Calculated properties

Y2ScPd3 [P-3m1]
functional: r2SCAN meta-GGA
average Bader charge of Y: 1.66 e
average Bader charge of Sc: 1.57 e
average Bader charge of Pd: -1.63 e

IrPd2V [Ama2, #40]
functional: r2SCAN meta-GGA
average Bader charge of V: 1.34 e
average Bader charge of Ir: -0.61 e
average Bader charge of Pd: -0.36 e

AgFrPaS3 [Cmcm, #63]
functional: r²SCAN+rVV10
average Bader charge of Fr: 0.83 e
average Bader charge of Ag: 0.28 e
average Bader charge of Pa: 2.21 e
average Bader charge of S: -1.10 e

CaGeMgO4 [Pnma, #62]
functional: r2SCAN meta-GGA
average Bader charge of Ca: 1.62 e
average Bader charge of Mg: 1.76 e
average Bader charge of Ge: 2.38 e
average Bader charge of O: -1.44 e

N2SbTi4Zn [P-6m2, #187]
functional: r2SCAN meta-GGA
average Bader charge of Ti: 1.45 e
average Bader charge of Zn: -0.95 e
average Bader charge of Sb: -0.97 e
average Bader charge of N: -1.95 e

PbCl2-type BaBrCl [Pnma]
functional: r²SCAN+rVV10
average Bader charge of Ba: 1.59 e
average Bader charge of Br: -0.77 e
average Bader charge of Cl: -0.82 e

BiSc5Se4 [Immm, #71]
functional: r2SCAN meta-GGA
average Bader charge of Bi: -1.58 e
average Bader charge of Sc: 1.57 e
average Bader charge of Se: -1.57 e

BaF6MoTl [P-31c, #163]
functional: r²SCAN+U
average Bader charge of Tl: 0.89 e
average Bader charge of Ba: 1.76 e
average Bader charge of Mo: 2.14 e
average Bader charge of F: -0.80 e

Ba5Bi2P [C2/c, #15]
functional: r²SCAN+rVV10
average Bader charge of Ba: 1.15 e
average Bader charge of Bi: -1.91 e
average Bader charge of P: -1.93 e

Ru4Ti5V [P4/mmm, #123]
functional: r2SCAN meta-GGA
average Bader charge of Ti: 1.33 e
average Bader charge of V: -0.48 e
average Bader charge of Ru: -1.54 e

O4RuY [P2_1/c, #14]
functional: r2SCAN meta-GGA
average Bader charge of Y: 2.28 e
average Bader charge of Ru: 2.16 e
average Bader charge of O: -1.11 e

Ca3Ni2P3 [Cmcm, #63]
functional: r2SCAN meta-GGA
average Bader charge of Ca: 1.37 e
average Bader charge of Ni: -0.19 e
average Bader charge of P: -1.24 e

In3Pd2Sr2 [C2/m, #12]
functional: r2SCAN meta-GGA
average Bader charge of Sr: 1.33 e
average Bader charge of Pd: -1.07 e
average Bader charge of In: -0.18 e

C2SiTa4 [Cmcm, #63]
functional: r2SCAN meta-GGA
average Bader charge of Ta: 1.34 e
average Bader charge of Si: -1.35 e
average Bader charge of C: -2.01 e

Cu2NTa4 [Fd-3m, #227]
functional: r2SCAN meta-GGA
average Bader charge of Ta: 0.89 e
average Bader charge of Cu: -0.84 e
average Bader charge of N: -1.88 e

Al6B8EuO24Y [C2, #5]
functional: r2SCAN meta-GGA
average Bader charge of Eu: 2.17 e
average Bader charge of Y: 2.31 e
average Bader charge of Al: 2.61 e
average Bader charge of B: 2.43 e
average Bader charge of O: -1.65 e

YScAl2 [Fm-3m]
functional: r2SCAN meta-GGA
average Bader charge of Y: 1.29 e
average Bader charge of Sc: 1.32 e
average Bader charge of Al: -1.30 e

cubic double perovskite MnO6Sr2W
functional: r²SCAN+U
average Bader charge of Sr: 1.66 e
average Bader charge of Mn: 1.57 e
average Bader charge of W: 3.18 e
average Bader charge of O: -1.35 e

As4AuLa2Pt3 [P-4m2, #115]
functional: r2SCAN meta-GGA
average Bader charge of La: 1.69 e
average Bader charge of Pt: -0.78 e
average Bader charge of Au: -0.48 e
average Bader charge of As: -0.13 e

Al5Ba4GeSr [P-6m2, #187]
functional: r2SCAN meta-GGA
average Bader charge of Ba: 1.05 e
average Bader charge of Sr: 1.29 e
average Bader charge of Al: -0.66 e
average Bader charge of Ge: -2.20 e

In3BrCl5 [Cmmm]
functional: r²SCAN+rVV10
average Bader charge of In: 1.26 e
average Bader charge of Br: -0.56 e
average Bader charge of Cl: -0.65 e

AuNi3Zr8 [C222, #21]
functional: r2SCAN meta-GGA
average Bader charge of Zr: 0.76 e
average Bader charge of Ni: -1.40 e
average Bader charge of Au: -1.92 e

Co5RhZr6 [Cmmm, #65]
functional: r2SCAN meta-GGA
average Bader charge of Zr: 1.39 e
average Bader charge of Co: -1.28 e
average Bader charge of Rh: -1.91 e

Cs2ReIBr5 [I4mm]
functional: r²SCAN+rVV10
average Bader charge of Cs: 0.85 e
average Bader charge of Re: 1.41 e
average Bader charge of I: -0.42 e
average Bader charge of Br: -0.54 e